Calculated properties

Task: estimate the PET-MAD-S 1.6+D3(BJ) (machine-learned potential) result for cubic AgNbO3 (silver niobate) (space group Fd-3m).
Answer: volume of the unit cell (80 atoms) 1121 Å³ and volume per atom 14.01 Å³

Task: estimate the GGA-PBEsol result for orthorhombic Fe-Pt-Pd-Ni compound FePtPdNi (space group Pmmm).
Answer: volume of the unit cell (4 atoms) 52.47 Å³

Q: What does r²SCAN+rVV10 give for orthorhombic SrPdHfTe3 (strontium palladium hafnium telluride) (space group Cmcm)?
A: The volume of the unit cell (24 atoms) is 646.1 Å³ and the volume per atom is 26.92 Å³.

Q: What does GGA-PBEsol give for tetragonal Ru2IrSi3 (ruthenium iridium silicide) (space group P4/mmm)?
A: The volume of the unit cell (Z = 1) is 75.73 Å³.

Task: estimate the r²SCAN result for trigonal CsCrVCl6 (cesium chromium vanadium chloride) (space group P312).
Answer: volume of the unit cell (Z = 1) 270.6 Å³ and volume per atom 30.07 Å³

Task: estimate the r²SCAN result for orthorhombic SrPt3O6 (strontium platinum oxide) (space group Cmmm).
Answer: volume of the unit cell (Z = 2) 247.2 Å³ and volume per atom 12.36 Å³

Q: What does HSE06+D3 give for CaPO3F·2H2O (space group P-1)?
A: The volume of the unit cell (24 atoms) is 238.6 Å³.

Task: estimate the r²SCAN result for orthorhombic Hf-Rh-Al compound HfRhAl (space group Pnma).
Answer: volume of the unit cell (Z = 4) 201.8 Å³